{"formula": "trigonal LiPbSb2", "sg": "P-3m1", "xc": "r2SCAN meta-GGA", "net moment per formula unit [μB]": 0.00}
{"formula": "hexagonal B6CrNb2", "sg": "P6/mmm", "xc": "rSCAN", "net moment per formula unit [μB]": 2.54}
{"formula": "orthorhombic CuSSeV", "sg": "Pmm2", "xc": "TPSS", "remark": "another spin order may be lower", "net moment per formula unit [μB]": 2.0}
{"formula": "rhombohedral NNb3", "sg": "R-3c", "xc": "r2SCAN meta-GGA", "net moment per formula unit [μB]": 0.00}
{"formula": "rhombohedral C2ErV", "sg": "R-3m", "xc": "DFT (PBEsol)", "remark": "another spin order may be lower", "net moment per formula unit [μB]": 2.74}
{"formula": "GeTcO4", "sg": "Cmmm", "xc": "r²SCANh", "net moment per formula unit [μB]": 0.00}
{"formula": "orthorhombic Cs2GeO3", "sg": "Cmcm", "xc": "r²SCAN+rVV10", "net moment per formula unit [μB]": 0.00}
{"formula": "RbCuHfS3", "sg": "Cmcm", "xc": "HSE06 hybrid DFT", "net moment per formula unit [μB]": 0.00}
{"formula": "hexagonal Re3S6TaTe2", "sg": "P-6m2", "xc": "DFT-LDA", "net moment per formula unit [μB]": 0.00}
{"formula": "coloradoite (HgTe)", "xc": "r2SCAN meta-GGA", "net moment per formula unit [μB]": 0.00}
{"formula": "monoclinic Fe2O12Te3", "sg": "P2_1/c", "xc": "r2SCAN meta-GGA", "remark": "not the ground state", "net moment per formula unit [μB]": 10.00}
{"formula": "Ba2PdO2F2", "sg": "I4/mmm", "xc": "r2SCAN meta-GGA", "net moment per formula unit [μB]": 0.16}
{"formula": "CoCu5", "sg": "P4/mmm", "xc": "r2SCAN meta-GGA", "remark": "another spin order may be lower", "net moment per formula unit [μB]": 1.84}
{"formula": "orthorhombic LuO3Sc", "sg": "Ibca", "xc": "r²SCAN+rVV10", "net moment per formula unit [μB]": 0.00}
{"formula": "trigonal B2CdFKO6Zn2", "sg": "P-31c", "xc": "r²SCAN+rVV10", "net moment per formula unit [μB]": 0.00}
{"formula": "SrBiO2Cl", "sg": "Cmcm", "xc": "HSE06+D3", "net moment per formula unit [μB]": 0.00}